Simulation summary

Formula; Space group; Method; Result
Co6HfSi4; P-6m2; GGA-PBEsol; cell volume (Z = 1) 126.7 Å³
RbAs; P212121; GGA-PBE; "cell volume 584.5 Å³; number of formula units Z 8; volume per atom 36.53 Å³"
LaBiO2S; Cmcm; HSE06; cell volume (20 atoms) 367.2 Å³
LaZn3N3; P63/mmc; r²SCAN; "cell volume 186.3 Å³; number of formula units Z 2"
CrFeSi2; Fm-3m; MACE-MPA-0 (machine-learned potential); "cell volume 178.3 Å³; number of formula units Z 4"
Ni3TeSe; P21/m; r²SCAN+rVV10; "cell volume 156.7 Å³; number of atoms in the cell 10"
double perovskite Sr2AlNbO6; -; r²SCAN; cell volume (40 atoms) 472.4 Å³
Tb4GaSbS9; Aea2; GGA-PBE; cell volume (120 atoms) 2695 Å³
CeV2O6(IO3); Pbcm; r²SCAN; "cell volume (52 atoms) 737.4 Å³; volume per atom 14.18 Å³"
ScMnInBi3; P-3m1; r²SCAN+rVV10; "cell volume (12 atoms) 340.8 Å³; volume per atom 28.40 Å³"
Cs4SrCaMg2Bi4; C2; GGA-PBEsol; "cell volume 999.8 Å³; number of atoms in the cell 24"
InGa3As4; P3m1; TPSS; "cell volume 198.0 Å³; number of formula units Z 1"
ScGaAl2N4; P3m1; PET-MAD-S 1.6 (machine-learned potential); "cell volume 92.96 Å³; number of formula units Z 1"
L11 PtCo; -; GGA-PBEsol; cell volume (hexagonal axes, Z = 3) 78.23 Å³
HfNb2Mo; Immm; r²SCAN; "cell volume (Z = 2) 145.9 Å³; volume per atom 18.24 Å³"
GeV3OS4; Pm; r²SCAN+rVV10; "cell volume (Z = 4) 596.9 Å³; volume per atom 16.58 Å³"
Cu2Ge2Te3; R-3m; r²SCAN; "cell volume (hexagonal axes, Z = 3) 490.8 Å³; volume per atom 23.37 Å³"
Au5Cu; P-62m; OFR2; "cell volume 98.13 Å³; number of formula units Z 1"
Ta3Pd2PtIn3; P-62m; r²SCAN; cell volume (9 atoms) 159.1 Å³
RuNbO4; Cmmm; MACE-MPA-0 (machine-learned potential); "cell volume (12 atoms) 140.0 Å³; volume per atom 11.67 Å³"
Cs3RbCr2O8; P-3m1; r²SCAN; "cell volume 294.8 Å³; number of atoms in the cell 14; volume per atom 21.06 Å³"
MnRh2Al; Fm-3m; GGA-PBEsol; "cell volume (Z = 4) 211.6 Å³; volume per atom 13.23 Å³"
MgPbF6; R-3; optPBE-vdW; cell volume (hexagonal axes, Z = 3) 335.2 Å³
Fe5Al8; I-43m; r²SCAN; cell volume (Z = 4) 681.7 Å³